According to DFT-r2SCAN, Ge3Sb4O12 [I-43d, #220] has a modulus of the antimony nuclear quadrupole coupling e²Qq/h of 482 MHz, a highest zero-field quadrupole resonance frequency of the Sb nuclei of 145 MHz, an EFG Vzz (O) of 11.2 ×10²¹ V/m², a η of the EFG at O of 0.58, a modulus of the oxygen nuclear quadrupole coupling e²Qq/h of 6.92 MHz and a highest zero-field quadrupole resonance frequency of the O nuclei of 1.96 MHz. At the DFT-r2SCAN level, CaAu4Zn2Sn [R-3m, #166] shows a modulus of the zinc nuclear quadrupole coupling e²Qq/h of 21.4 MHz, a highest zero-field quadrupole resonance frequency of the Zn nuclei of 6.43 MHz, an EFG Vzz (Sn) of 2.81 ×10²¹ V/m² and a η of the EFG at Sn of 0.00. At the DFT-r2SCAN level, La3AuGa3Ge2 [P-62m, #189] shows a modulus of the gallium nuclear quadrupole coupling e²Qq/h of 16.6 MHz, a highest zero-field quadrupole resonance frequency of the Ga nuclei of 8.82 MHz, an EFG Vzz (Ge) of -16.5 ×10²¹ V/m², a η of the EFG at Ge of 0.00, a modulus of the germanium nuclear quadrupole coupling e²Qq/h of 78.2 MHz and a highest zero-field quadrupole resonance frequency of the Ge nuclei of 13.0 MHz. According to DFT-r2SCAN, MgTaNi14 [P4/mmm] has a modulus of the tantalum nuclear quadrupole coupling e²Qq/h of 392 MHz and a highest zero-field quadrupole resonance frequency of the Ta nuclei of 84.1 MHz. At the DFT-r2SCAN level, Sr2Ag3Zn4In [P-4m2] shows a modulus of the indium nuclear quadrupole coupling e²Qq/h of 114 MHz and a highest zero-field quadrupole resonance frequency of the In nuclei of 19.0 MHz. At the DFT-r2SCAN level, BaNiPdAs2 [I-4m2, #119] shows a modulus of the nickel nuclear quadrupole coupling e²Qq/h of 1.48 MHz, a highest zero-field quadrupole resonance frequency of the Ni nuclei of 0.738 MHz, an EFG Vzz (As) of 4.81 ×10²¹ V/m², a η of the EFG at As of 0.81, a modulus of the arsenic nuclear quadrupole coupling e²Qq/h of 36.2 MHz and a highest zero-field quadrupole resonance frequency of the As nuclei of 20.0 MHz. According to DFT-r2SCAN, LaPd4Ga2Al [R-3m, #166] has a modulus of the gallium nuclear quadrupole coupling e²Qq/h of 20.2 MHz, a highest zero-field quadrupole resonance frequency of the Ga nuclei of 10.1 MHz, an EFG Vzz (Al) of 0.27 ×10²¹ V/m², a η of the EFG at Al of 0.00, a modulus of the aluminum nuclear quadrupole coupling e²Qq/h of 0.953 MHz and a highest zero-field quadrupole resonance frequency of the Al nuclei of 0.286 MHz. According to r2SCAN+rVV10, BaAu2GeSe4 [I222, #23] has a modulus of the germanium nuclear quadrupole coupling e²Qq/h of 2.59 MHz, a highest zero-field quadrupole resonance frequency of the Ge nuclei of 0.432 MHz, an EFG Vzz (Se) of -28.8 ×10²¹ V/m² and a η of the EFG at Se of 0.87. At the r2SCAN+rVV10 level, CuAsCl [R-3m, #166] shows a modulus of the arsenic nuclear quadrupole coupling e²Qq/h of 107 MHz, a highest zero-field quadrupole resonance frequency of the As nuclei of 53.6 MHz, an EFG Vzz (Cl) of -5.30 ×10²¹ V/m², a η of the EFG at Cl of 0.00, a modulus of the chlorine nuclear quadrupole coupling e²Qq/h of 10.5 MHz and a highest zero-field quadrupole resonance frequency of the Cl nuclei of 5.23 MHz. According to DFT-r2SCAN, ZrCuSn2 [P4/nmm] has a modulus of the copper nuclear quadrupole coupling e²Qq/h of 0.993 MHz and a highest zero-field quadrupole resonance frequency of the Cu nuclei of 0.497 MHz. At the DFT-r2SCAN level, RbLaTa2O7 [P4/mmm] shows a modulus of the lanthanum nuclear quadrupole coupling e²Qq/h of 18.9 MHz, a highest zero-field quadrupole resonance frequency of the La nuclei of 4.04 MHz, an EFG Vzz (Ta) of -9.72 ×10²¹ V/m², a η of the EFG at Ta of 0.00, a modulus of the tantalum nuclear quadrupole coupling e²Qq/h of 745 MHz and a highest zero-field quadrupole resonance frequency of the Ta nuclei of 160 MHz. According to DFT-r2SCAN, MgMn2FeC [P4/mmm, #123] has a modulus of the manganese nuclear quadrupole coupling e²Qq/h of 76.5 MHz, a highest zero-field quadrupole resonance frequency of the Mn nuclei of 22.9 MHz, an EFG Vzz (Fe) of -8.56 ×10²¹ V/m², a η of the EFG at Fe of 0.16, an EFG Vzz (C) of -0.52 ×10²¹ V/m² and a η of the EFG at C of 0.85. According to r2SCAN+rVV10, C4H4Br2CuN8O6 [P21/c] has a modulus of the bromine nuclear quadrupole coupling e²Qq/h of 338 MHz and a highest zero-field quadrupole resonance frequency of the Br nuclei of 169 MHz. At the r2SCAN+rVV10 level, SrGa2Bi [P21/m] shows a modulus of the bismuth nuclear quadrupole coupling e²Qq/h of 789 MHz and a highest zero-field quadrupole resonance frequency of the Bi nuclei of 126 MHz. According to DFT-r2SCAN, Mn2Au6Al [P4_2/mnm, #136] has a modulus of the aluminum nuclear quadrupole coupling e²Qq/h of 2.74 MHz and a highest zero-field quadrupole resonance frequency of the Al nuclei of 0.750 MHz. At the r2SCAN+U+rVV10 level, KCoVCl6 [C2, #5] shows a modulus of the cobalt nuclear quadrupole coupling e²Qq/h of 83.0 MHz, a highest zero-field quadrupole resonance frequency of the Co nuclei of 17.6 MHz, an EFG Vzz (V) of 6.68 ×10²¹ V/m², a η of the EFG at V of 0.89, a modulus of the vanadium nuclear quadrupole coupling e²Qq/h of 8.40 MHz and a highest zero-field quadrupole resonance frequency of the V nuclei of 1.65 MHz. At the DFT-r2SCAN level, Zr2PdH2 [I4/mmm, #139] shows a modulus of the palladium nuclear quadrupole coupling e²Qq/h of 71.7 MHz, a highest zero-field quadrupole resonance frequency of the Pd nuclei of 21.5 MHz, an EFG Vzz (H) of 0.06 ×10²¹ V/m², a η of the EFG at H of 0.00, a modulus of the hydrogen nuclear quadrupole coupling e²Qq/h of 0.0039 MHz and a highest zero-field quadrupole resonance frequency of the H nuclei of 0.003 MHz. According to DFT-r2SCAN, Ti2NiIr2AgAl2 [P-4m2, #115] has a modulus of the aluminum nuclear quadrupole coupling e²Qq/h of 0.326 MHz and a highest zero-field quadrupole resonance frequency of the Al nuclei of 0.089 MHz. According to DFT-r2SCAN, ScTi3 [P6_3/mmc, #194] has a modulus of the titanium nuclear quadrupole coupling e²Qq/h of 14.2 MHz and a highest zero-field quadrupole resonance frequency of the Ti nuclei of 3.01 MHz. At the r2SCAN+rVV10 level, ZnV2O2F8 [P-1, #2] shows a modulus of the vanadium nuclear quadrupole coupling e²Qq/h of 3.37 MHz, a highest zero-field quadrupole resonance frequency of the V nuclei of 0.680 MHz, an EFG Vzz (O) of -2.10 ×10²¹ V/m², a η of the EFG at O of 0.34, a modulus of the oxygen nuclear quadrupole coupling e²Qq/h of 1.30 MHz and a highest zero-field quadrupole resonance frequency of the O nuclei of 0.381 MHz. At the DFT-r2SCAN level, LiPaVO5 [C2/c] shows a modulus of the vanadium nuclear quadrupole coupling e²Qq/h of 9.83 MHz and a highest zero-field quadrupole resonance frequency of the V nuclei of 2.10 MHz. At the r2SCAN+rVV10 level, Ba2BN2Br [R-3m, #166] shows a modulus of the boron nuclear quadrupole coupling e²Qq/h of 3.38 MHz, a highest zero-field quadrupole resonance frequency of the B nuclei of 1.69 MHz, an EFG Vzz (N) of -0.75 ×10²¹ V/m², a η of the EFG at N of 0.00, a modulus of the nitrogen nuclear quadrupole coupling e²Qq/h of 0.369 MHz and a highest zero-field quadrupole resonance frequency of the N nuclei of 0.276 MHz. According to r2SCAN+U, Na2CuVF7 [Pnma, #62] has a modulus of the vanadium nuclear quadrupole coupling e²Qq/h of 10.9 MHz and a highest zero-field quadrupole resonance frequency of the V nuclei of 2.22 MHz. According to r2SCAN+U, SrCaMnGaO5 [C2, #5] has a modulus of the calcium nuclear quadrupole coupling e²Qq/h of 1.69 MHz, a highest zero-field quadrupole resonance frequency of the Ca nuclei of 0.336 MHz, an EFG Vzz (Ga) of -8.74 ×10²¹ V/m², a η of the EFG at Ga of 0.04, a modulus of the gallium nuclear quadrupole coupling e²Qq/h of 36.1 MHz and a highest zero-field quadrupole resonance frequency of the Ga nuclei of 18.1 MHz. At the r2SCAN+rVV10 level, Ba2Cu2Te2S [C2/m] shows a modulus of the sulfur nuclear quadrupole coupling e²Qq/h of 12.5 MHz and a highest zero-field quadrupole resonance frequency of the S nuclei of 6.27 MHz. At the DFT-r2SCAN level, NaZr2F8 [C2/m, #12] shows a modulus of the zirconium nuclear quadrupole coupling e²Qq/h of 8.26 MHz and a highest zero-field quadrupole resonance frequency of the Zr nuclei of 2.26 MHz. According to r2SCAN+U, CuCd(AsO4)(OH) [Pnma, #62] has a modulus of the arsenic nuclear quadrupole coupling e²Qq/h of 41.5 MHz and a highest zero-field quadrupole resonance frequency of the As nuclei of 20.8 MHz. At the r2SCAN+rVV10 level, CsCuNpSe3 [Cmcm, #63] shows a modulus of the copper nuclear quadrupole coupling e²Qq/h of 3.27 MHz and a highest zero-field quadrupole resonance frequency of the Cu nuclei of 1.70 MHz. At the DFT-r2SCAN level, ScCo3Ge2 [P6/mmm] shows a modulus of the cobalt nuclear quadrupole coupling e²Qq/h of 46.2 MHz, a highest zero-field quadrupole resonance frequency of the Co nuclei of 9.18 MHz, an EFG Vzz (Ge) of -12.0 ×10²¹ V/m², a η of the EFG at Ge of 0.12, a modulus of the germanium nuclear quadrupole coupling e²Qq/h of 57.0 MHz and a highest zero-field quadrupole resonance frequency of the Ge nuclei of 9.49 MHz. At the DFT-r2SCAN level, TiAuAl [P63/mmc] shows a modulus of the aluminum nuclear quadrupole coupling e²Qq/h of 12.0 MHz and a highest zero-field quadrupole resonance frequency of the Al nuclei of 3.60 MHz. According to r2SCAN+U, Ca2MnPuO6 [R-3, #148] has a modulus of the manganese nuclear quadrupole coupling e²Qq/h of 0.829 MHz, a highest zero-field quadrupole resonance frequency of the Mn nuclei of 0.249 MHz, an EFG Vzz (O) of 5.59 ×10²¹ V/m², a η of the EFG at O of 0.42, a modulus of the oxygen nuclear quadrupole coupling e²Qq/h of 3.46 MHz and a highest zero-field quadrupole resonance frequency of the O nuclei of 1.00 MHz. At the DFT-r2SCAN level, SrPdZn [P6_3/mmc, #194] shows a modulus of the palladium nuclear quadrupole coupling e²Qq/h of 82.3 MHz, a highest zero-field quadrupole resonance frequency of the Pd nuclei of 24.7 MHz, an EFG Vzz (Zn) of 7.64 ×10²¹ V/m², a η of the EFG at Zn of 0.00, a modulus of the zinc nuclear quadrupole coupling e²Qq/h of 22.5 MHz and a highest zero-field quadrupole resonance frequency of the Zn nuclei of 6.76 MHz.